| Crystal | Space group | Method | Result |
|---|---|---|---|
| hexagonal In1 Na1 Sn1 | P6₃mc, no. 186 | r2SCAN | conventional cell volume 160.9 Å³; number of atoms in the cell 6 |
| orthorhombic As1 In4 P2 Sb1 | Pmm2, no. 25 | PET-OMat-S (machine-learned potential) | conventional cell volume (8 atoms) 236.8 Å³ |
| Hg3Bi2S2Cl8 | C2/m | r2SCAN+D3(BJ) | conventional cell volume (30 atoms) 799.4 Å³ |
| Cu3Au-type NbIr₃ | - | r2SCAN | conventional cell volume 59.36 Å³; number of formula units Z 1 |
| orthorhombic O1 Sn1 | Cmce, no. 64 | rVV10 | conventional cell volume 300.5 Å³; number of formula units Z 8 |
| orthorhombic Ge1 Hf1 Ta1 | Pnma, no. 62 | r2SCAN+rVV10 | conventional cell volume (Z = 4) 215.0 Å³ |
| orthorhombic PbZrO₃ | - | PET-OMat-S (machine-learned potential) | conventional cell volume (Z = 8) 587.0 Å³; volume per atom 14.68 Å³ |
| cubic Cl2 Hg3 Se2 | I2₁3, no. 199 | r2SCAN | conventional cell volume (28 atoms) 774.5 Å³ |
| monoclinic O4 V1 Zr1 | P2/c, no. 13 | HSE06 | conventional cell volume (12 atoms) 123.5 Å³ |
| trigonal Al1 Ba1 Ga2 Zn2 | P3̄m1, no. 164 | r2SCAN | conventional cell volume 128.7 Å³; number of atoms in the cell 6 |
| monoclinic C2 Si1 Zr1 | Pm, no. 6 | PET-OMat-S (machine-learned potential) | conventional cell volume 240.9 Å³; number of atoms in the cell 20 |
| cubic Al1 Ga7 N8 | F4̄3m, no. 216 | PBE | conventional cell volume 743.9 Å³; number of formula units Z 4 |
| cubic ordered CdSe₀.₇₅S₀.₂₅ | P4̄3m, no. 215 | PBE | conventional cell volume 230.8 Å³; number of atoms in the cell 8 |
| RhCu7 | P4/mmm | HSE12 | conventional cell volume 97.74 Å³; number of formula units Z 1; volume per atom 12.22 Å³ |
| monoclinic Bi1 F1 O3 S1 | P2₁/m, no. 11 | PBEsol | conventional cell volume 209.1 Å³; number of atoms in the cell 12; volume per atom 17.42 Å³ |
| monoclinic Al1 Cu3 Ga1 Y2 | Cm, no. 8 | GAM | conventional cell volume 260.6 Å³; number of atoms in the cell 14 |
| tetragonal Cd1 Se4 Te1 Zn4 | I4̄m2, no. 119 | r2SCAN+rVV10 | conventional cell volume 493.0 Å³; number of formula units Z 2 |
| orthorhombic ordered Hf₀.₅Zr₀.₅C | Pmmn, no. 59 | r2SCAN+SOC | conventional cell volume 102.1 Å³; number of atoms in the cell 8 |
| rhombohedral C2 Cr2 Nb1 | R3̄m, no. 166 | r2SCAN+SOC | conventional cell volume (hexagonal axes, Z = 3) 157.3 Å³ |
| CsRb2TaS2Se2 | Fmm2 | LAK | conventional cell volume (32 atoms) 1167 Å³ |
| HfMoN2 | P4/mmm | MACE-MPA-0 (machine-learned potential) | conventional cell volume (4 atoms) 44.42 Å³ |
| MgSnF6 | R-3 | PBEsol | conventional cell volume (hexagonal axes, Z = 3) 274.6 Å³ |
| NaCl-type ZnTe | - | PBEsol | conventional cell volume (Z = 4) 180.2 Å³ |
| cubic Fe1 Sb1 V1 | F4̄3m, no. 216 | SevenNet-l3i5 (machine-learned potential) | conventional cell volume (Z = 4) 193.8 Å³; volume per atom 16.15 Å³ |